| crystal | symmetry | method | result |
|---|---|---|---|
| Ni4Ir2Pt3 | #12 | DFT-r2SCAN | sizes of spin moments (with spin-orbit coupling, Ni) 0.97 μB; sizes of spin moments (with spin-orbit coupling, Ir) 0.46 μB; net spin moment (with spin-orbit coupling) 5.51 μB per formula unit |
| Rb2PuI2Br4 | #12 | r2SCAN+U | sizes of spin moments (with spin-orbit coupling, Pu) 3.88 μB |
| Sc2HfZrO | #123 | DFT-r2SCAN | sizes of spin moments (with spin-orbit coupling, Hf) 0.31 μB |
| samsonite (Ag4MnSb2S6) | - | DFT-r2SCAN | sizes of spin moments (with spin-orbit coupling, Mn) 4.36 μB |
| Na4UHf3S8 | R-3m | DFT-r2SCAN | sizes of spin moments (with spin-orbit coupling, U) 2.08 μB |
| Ca3MnTa3N8 | #166 | DFT-r2SCAN | sizes of spin moments (with spin-orbit coupling, Mn) 2.71 μB |
| EuSn3I8 | #166 | r2SCAN+rVV10 | sizes of spin moments (with spin-orbit coupling, Eu) 6.89 μB; net spin moment (with spin-orbit coupling) 6.98 μB per formula unit |
| ScTaAl2 | Pmmm | DFT-r2SCAN | sizes of spin moments (with spin-orbit coupling, Sc) 0.25 μB |
| BiCu(PO4)2 | #11 | r2SCAN+U | sizes of spin moments (with spin-orbit coupling, Cu) 0.74 μB |
| Cs2RuI2F4 | #12 | r2SCAN+rVV10 | sizes of spin moments (with spin-orbit coupling, Ru) 1.18 μB; net spin moment (with spin-orbit coupling) 1.98 μB per formula unit |
| BaAgNpSe3 | #63 | r2SCAN+rVV10 | sizes of spin moments (with spin-orbit coupling, Np) 3.60 μB; net spin moment (with spin-orbit coupling) 3.87 μB per formula unit |
| Hf3CoGa3 | #12 | DFT-r2SCAN | sizes of spin moments (with spin-orbit coupling, Co) 0.91 μB |